DFT results

hexagonal Sc3Ru3GeP2 (space group P-62m) was studied in r²SCAN, where its EFG Vzz (P) equals -3.22 ×10²¹ V/m² and its ηQ(P) equals 0.00.
Zn4ZrTiO8 (space group C2/m) was studied in r²SCAN, where its EFG Vzz (Zr) equals 7.79 ×10²¹ V/m², its ηQ(Zr) equals 0.28, its magnitude of CQ(Zr) equals 33.2 MHz, its position of the highest-frequency peak in the zirconium NQR spectrum equals 9.80 MHz, its EFG Vzz (Ti) equals -2.98 ×10²¹ V/m² and its ηQ(Ti) equals 0.20.
Within r²SCAN, tetragonal intermetallic Mg3TaPt12 (space group P4/mmm) is found to have an EFG Vzz (Ta) of -3.25 ×10²¹ V/m², a ηQ(Ta) of 0.00, a magnitude of CQ(Ta) of 249 MHz and a position of the highest-frequency peak in the tantalum NQR spectrum of 53.3 MHz.
Within r²SCAN, monoclinic iridium tin germanide (IrSn3Ge) (space group C2/m) is found to have an EFG Vzz (Ge) of 15.5 ×10²¹ V/m², a ηQ(Ge) of 0.79, a magnitude of CQ(Ge) of 73.5 MHz and a position of the highest-frequency peak in the germanium NQR spectrum of 11.6 MHz.
tetragonal BaIr2GeB (space group I4mm) was studied in r²SCAN, where its EFG Vzz (Ba) equals -16.4 ×10²¹ V/m², its ηQ(Ba) equals 0.00, its magnitude of CQ(Ba) equals 93.8 MHz, its position of the highest-frequency peak in the barium NQR spectrum equals 46.9 MHz, its EFG Vzz (Ge) equals -5.86 ×10²¹ V/m² and its ηQ(Ge) equals 0.00.
tetragonal thallium copper bromide (Tl2CuBr4) (space group P4/mmm) was studied in r2SCAN+U+rVV10, where its EFG Vzz (Tl) equals 2.77 ×10²¹ V/m², its ηQ(Tl) equals 0.85, its EFG Vzz (Cu) equals -5.24 ×10²¹ V/m², its ηQ(Cu) equals 0.00, its magnitude of CQ(Cu) equals 27.9 MHz and its position of the highest-frequency peak in the copper NQR spectrum equals 13.9 MHz.
trigonal rubidium neptunium plutonium telluride (Rb3Np2PuTe6) (space group P-31m) was studied in r2SCAN+rVV10, where its EFG Vzz (Te) equals 2.03 ×10²¹ V/m² and its ηQ(Te) equals 0.41.
Mg3Ga4Al (space group Pmma) was studied in r²SCAN, where its EFG Vzz (Al) equals 0.22 ×10²¹ V/m², its ηQ(Al) equals 0.71, its magnitude of CQ(Al) equals 0.791 MHz and its position of the highest-frequency peak in the aluminum NQR spectrum equals 0.219 MHz.
Within r2SCAN+rVV10, rhombohedral thallium sulfide (TlS) (space group R-3m) is found to have an EFG Vzz (S) of -0.81 ×10²¹ V/m², a ηQ(S) of 0.00, a magnitude of CQ(S) of 1.36 MHz and a position of the highest-frequency peak in the sulfur NQR spectrum of 0.682 MHz.
Within r²SCAN, monoclinic LaAg2TeO6 (space group P21/c) is found to have an EFG Vzz (Ag) of -2.41 ×10²¹ V/m², a ηQ(Ag) of 0.87, an EFG Vzz (La) of 16.9 ×10²¹ V/m², a ηQ(La) of 0.98, a magnitude of CQ(La) of 84.4 MHz and a position of the highest-frequency peak in the lanthanum NQR spectrum of 16.2 MHz.
rhombohedral gallium chromium fluoride (GaCrF6) (space group R-3) was studied in r2SCAN+U, where its EFG Vzz (Ga) equals -0.48 ×10²¹ V/m², its ηQ(Ga) equals 0.00, its magnitude of CQ(Ga) equals 1.97 MHz, its position of the highest-frequency peak in the gallium NQR spectrum equals 0.984 MHz, its EFG Vzz (Cr) equals -0.26 ×10²¹ V/m² and its ηQ(Cr) equals 0.00.
orthorhombic intermetallic SrMgZn2In (space group Imm2) was studied in r²SCAN, where its EFG Vzz (Sr) equals 2.66 ×10²¹ V/m², its ηQ(Sr) equals 0.32, its magnitude of CQ(Sr) equals 19.6 MHz, its position of the highest-frequency peak in the strontium NQR spectrum equals 3.24 MHz, its EFG Vzz (Mg) equals 1.02 ×10²¹ V/m² and its ηQ(Mg) equals 0.66.
Within r2SCAN+rVV10, CaSb3 (space group P-1) is found to have an EFG Vzz (Ca) of 0.84 ×10²¹ V/m², a ηQ(Ca) of 0.89, a magnitude of CQ(Ca) of 0.828 MHz and a position of the highest-frequency peak in the calcium NQR spectrum of 0.162 MHz.
Within r2SCAN+rVV10, monoclinic C6H14Cl2N8Sn (space group P21/c) is found to have an EFG Vzz (Sn) of -54.6 ×10²¹ V/m², a ηQ(Sn) of 0.06, an EFG Vzz (Cl) of 8.83 ×10²¹ V/m², a ηQ(Cl) of 0.37, a magnitude of CQ(Cl) of 17.4 MHz and a position of the highest-frequency peak in the chlorine NQR spectrum of 8.92 MHz.
Nb6GaGe (space group Pm-3) was studied in r²SCAN, where its EFG Vzz (Nb) equals 10.4 ×10²¹ V/m², its ηQ(Nb) equals 0.01, its magnitude of CQ(Nb) equals 80.6 MHz, its position of the highest-frequency peak in the niobium NQR spectrum equals 13.4 MHz, its EFG Vzz (Ga) equals 0.00 ×10²¹ V/m² and its EFG Vzz (Ge) equals 0.00 ×10²¹ V/m².
Within r²SCAN, orthorhombic intermetallic TiNbSn (space group Cmcm) is found to have an EFG Vzz (Ti) of -2.69 ×10²¹ V/m², a ηQ(Ti) of 0.74, a magnitude of CQ(Ti) of 16.0 MHz, a position of the highest-frequency peak in the titanium NQR spectrum of 3.24 MHz, an EFG Vzz (Nb) of 6.00 ×10²¹ V/m² and a ηQ(Nb) of 0.07.
Within r²SCAN, monoclinic barium praseodymium ruthenium oxide (Ba2PrRuO6) (space group C2/m) is found to have an EFG Vzz (Ba) of -2.95 ×10²¹ V/m², a ηQ(Ba) of 0.83, a magnitude of CQ(Ba) of 16.9 MHz, a position of the highest-frequency peak in the barium NQR spectrum of 9.35 MHz, an EFG Vzz (Ru) of 0.27 ×10²¹ V/m² and a ηQ(Ru) of 0.27.
Within r²SCAN, orthorhombic yttrium bismuth ruthenium oxide (YBi2RuO8) (space group Cmmm) is found to have an EFG Vzz (Y) of 12.9 ×10²¹ V/m², a ηQ(Y) of 0.21, an EFG Vzz (Bi) of 12.0 ×10²¹ V/m², a ηQ(Bi) of 0.62, a magnitude of CQ(Bi) of 123 MHz and a position of the highest-frequency peak in the bismuth NQR spectrum of 19.8 MHz.
Within r²SCAN, monoclinic PbTi(PO4)2 (space group C2/c) is found to have an EFG Vzz (P) of -2.30 ×10²¹ V/m² and a ηQ(P) of 0.29.
tetragonal silver indium tin selenide (AgInSnSe4) (space group I-4) was studied in r2SCAN+rVV10, where its EFG Vzz (Sn) equals -2.00 ×10²¹ V/m², its ηQ(Sn) equals 0.00, its EFG Vzz (Se) equals -24.3 ×10²¹ V/m² and its ηQ(Se) equals 0.86.
Within r²SCAN, rhombohedral copper palladium sulfide (Cu3Pd13S7) (space group R3m) is found to have an EFG Vzz (Cu) of 0.64 ×10²¹ V/m², a ηQ(Cu) of 0.90, a magnitude of CQ(Cu) of 3.40 MHz and a position of the highest-frequency peak in the copper NQR spectrum of 1.92 MHz.
hexagonal Y10Sb3Te3 (space group P-62m) was studied in r2SCAN+rVV10, where its EFG Vzz (Sb) equals 4.45 ×10²¹ V/m², its ηQ(Sb) equals 0.36, its magnitude of CQ(Sb) equals 58.5 MHz, its position of the highest-frequency peak in the antimony NQR spectrum equals 17.1 MHz, its EFG Vzz (Te) equals 1.40 ×10²¹ V/m² and its ηQ(Te) equals 0.12.
Within r2SCAN+rVV10, tetragonal strontium tin selenide (Sr3SnSe4) (space group P4/mmm) is found to have an EFG Vzz (Sn) of 1.21 ×10²¹ V/m² and a ηQ(Sn) of 0.00.
Within r2SCAN+U, monoclinic MnCO3 (space group P2/c) is found to have an EFG Vzz (Mn) of 2.38 ×10²¹ V/m², a ηQ(Mn) of 0.87, a magnitude of CQ(Mn) of 19.0 MHz, a position of the highest-frequency peak in the manganese NQR spectrum of 5.14 MHz, an EFG Vzz (C) of 2.93 ×10²¹ V/m² and a ηQ(C) of 0.03.
Within r2SCAN+rVV10, tetragonal strontium scandium bismuth arsenide (Sr2Sc2Bi2As) (space group I4/mmm) is found to have an EFG Vzz (Sr) of -6.49 ×10²¹ V/m², a ηQ(Sr) of 0.00, a magnitude of CQ(Sr) of 47.9 MHz, a position of the highest-frequency peak in the strontium NQR spectrum of 7.98 MHz, an EFG Vzz (Sc) of -8.78 ×10²¹ V/m² and a ηQ(Sc) of 0.30.
Within r²SCAN, hexagonal magnesium ruthenium phosphide (MgRu6P4) (space group P-6m2) is found to have an EFG Vzz (Mg) of -0.11 ×10²¹ V/m², a ηQ(Mg) of 0.00, a magnitude of CQ(Mg) of 0.547 MHz and a position of the highest-frequency peak in the magnesium NQR spectrum of 0.164 MHz.
Within r²SCAN, tetragonal lead oxide (PbO2) (space group I41/amd) is found to have an EFG Vzz (Pb) of -10.6 ×10²¹ V/m², a ηQ(Pb) of 0.00, an EFG Vzz (O) of -12.6 ×10²¹ V/m², a ηQ(O) of 0.25, a magnitude of CQ(O) of 7.80 MHz and a position of the highest-frequency peak in the oxygen NQR spectrum of 2.31 MHz.
Within r2SCAN+U, trigonal rubidium cadmium nickel fluoride (Rb3Cd2NiF9) (space group P-3m1) is found to have an EFG Vzz (Cd) of -0.43 ×10²¹ V/m², a ηQ(Cd) of 0.03, an EFG Vzz (Ni) of 0.017 ×10²¹ V/m², a ηQ(Ni) of 0.09, a magnitude of CQ(Ni) of 0.068 MHz and a position of the highest-frequency peak in the nickel NQR spectrum of 0.034 MHz.
Within r2SCAN+rVV10, trigonal thallium calcium scandium bromide (TlCaScBr6) (space group P-31c) is found to have an EFG Vzz (Sc) of -0.33 ×10²¹ V/m², a ηQ(Sc) of 0.00, a magnitude of CQ(Sc) of 1.77 MHz, a position of the highest-frequency peak in the scandium NQR spectrum of 0.380 MHz, an EFG Vzz (Br) of 10.9 ×10²¹ V/m² and a ηQ(Br) of 0.87.
Within r²SCAN, tetragonal tantalum cobalt indium antimonide (Ta2Co2InSb) (space group I-42d) is found to have an EFG Vzz (Ta) of 4.96 ×10²¹ V/m², a ηQ(Ta) of 0.88, a magnitude of CQ(Ta) of 380 MHz, a position of the highest-frequency peak in the tantalum NQR spectrum of 74.7 MHz, an EFG Vzz (Co) of 1.69 ×10²¹ V/m² and a ηQ(Co) of 0.82.
Within r2SCAN+rVV10, monoclinic sodium bismuth indium chloride (NaBiIn2Cl6) (space group P21/c) is found to have an EFG Vzz (Na) of 0.22 ×10²¹ V/m², a ηQ(Na) of 0.64, a magnitude of CQ(Na) of 0.550 MHz, a position of the highest-frequency peak in the sodium NQR spectrum of 0.293 MHz, an EFG Vzz (Bi) of 3.53 ×10²¹ V/m² and a ηQ(Bi) of 0.71.
Within r²SCAN, Ti5Co4Ag (space group P4/mmm) is found to have an EFG Vzz (Ag) of -3.48 ×10²¹ V/m² and a ηQ(Ag) of 0.00.